Formula & Symmetry & Theory & Result \\
\hline
CsNiAcF$_6$ & Imma & r²SCAN+U & per-atom electron population of the occupied Cs(5p) states 5.9; Cs 5p-band center vs. VBM (occupied states) -5.61 eV; per-atom electron population of the occupied Ni(3d) states 8.1; Ni 3d-band center vs. VBM (occupied states) -1.49 eV; per-atom electron population of the occupied Ac(6d) states 0.8; Ac 6d-band center vs. VBM (occupied states) -3.38 eV \\
TlCaZrF$_7$ & Cmcm & DFT (r2SCAN) & per-atom electron population of the occupied F(2p) states 5.6; F 2p-band center vs. VBM (occupied states) -2.26 eV \\
BaPbGeO$_4$ & P2$_1$2$_1$2$_1$ & DFT (r2SCAN) & per-atom electron population of the occupied Ba(5p) states 5.9; Ba 5p-band center vs. VBM (occupied states) -10.31 eV; per-atom electron population of the occupied Pb(6s) states 1.8; Pb 6s-band center vs. VBM (occupied states) -5.50 eV; per-atom electron population of the occupied Pb(6p) states 1.1; Pb 6p-band center vs. VBM (occupied states) -2.26 eV \\
Y$_2$AtBr$_2$ & C2/m & r²SCAN+rVV10 & per-atom electron population of the occupied Y(4d) states 1.9; Y 4d-band center vs. VBM (occupied states) -2.21 eV; per-atom electron population of the occupied At(6p) states 5.2; At 6p-band center vs. VBM (occupied states) -3.66 eV; per-atom electron population of the occupied Br(4p) states 5.4; Br 4p-band center vs. VBM (occupied states) -4.98 eV \\
LaPtPO & P4/nmm & DFT (r2SCAN) & per-atom electron population of the occupied P(3p) states 3.5; centre of gravity of the occupied P 3p states with respect to the Fermi energy -4.66 eV; per-atom electron population of the occupied O(2p) states 4.7; centre of gravity of the occupied O 2p states with respect to the Fermi energy -4.17 eV \\
Cs$_2$VO(P$_2$O$_7$) & Pnma & r²SCAN+U & per-atom electron population of the occupied O(2p) states 5.0; O 2p-band center vs. VBM (occupied states) -3.96 eV \\
La$_3$Mg$_7$In$_4$ & C2/m & DFT (r2SCAN) & per-atom electron population of the occupied In(5p) states 3.2; centre of gravity of the occupied In 5p states with respect to the Fermi energy -1.72 eV \\
SrCeTi$_2$O$_6$ & I-42m & r²SCAN+U & per-atom electron population of the occupied Ce(5d) states 1.1; centre of gravity of the occupied Ce 5d states with respect to the Fermi energy -6.18 eV; per-atom electron population of the occupied Ce(4f) states 1.2; centre of gravity of the occupied Ce 4f states with respect to the Fermi energy -1.99 eV; per-atom electron population of the occupied Ti(3d) states 2.1; centre of gravity of the occupied Ti 3d states with respect to the Fermi energy -5.44 eV \\
Cs$_2$U$_3$TaO$_{12}$ & C2/m & r²SCAN+U & per-atom electron population of the occupied Ta(5d) states 2.2; Ta 5d-band center vs. VBM (occupied states) -4.46 eV; per-atom electron population of the occupied O(2p) states 4.6; O 2p-band center vs. VBM (occupied states) -2.98 eV \\
K$_2$LiCdF$_6$ & Fm-3m & DFT (r2SCAN) & per-atom electron population of the occupied K(3p) states 6.0; centre of gravity of the occupied K 3p states with respect to the Fermi energy -10.11 eV; per-atom electron population of the occupied Cd(4d) states 9.7; centre of gravity of the occupied Cd 4d states with respect to the Fermi energy -5.82 eV; per-atom electron population of the occupied F(2p) states 5.7; centre of gravity of the occupied F 2p states with respect to the Fermi energy -1.70 eV \\
SrNbRuAs$_2$ & I-4m2 & DFT (r2SCAN) & per-atom electron population of the occupied As(4p) states 3.9; centre of gravity of the occupied As 4p states with respect to the Fermi energy -3.89 eV \\
Pr$_2$Re$_3$B$_6$ & C2/c & DFT (r2SCAN) & per-atom electron population of the occupied Pr(5d) states 2.2; centre of gravity of the occupied Pr 5d states with respect to the Fermi energy -3.09 eV; per-atom electron population of the occupied Re(5d) states 5.8; centre of gravity of the occupied Re 5d states with respect to the Fermi energy -3.20 eV; per-atom electron population of the occupied B(2p) states 2.4; centre of gravity of the occupied B 2p states with respect to the Fermi energy -4.37 eV \\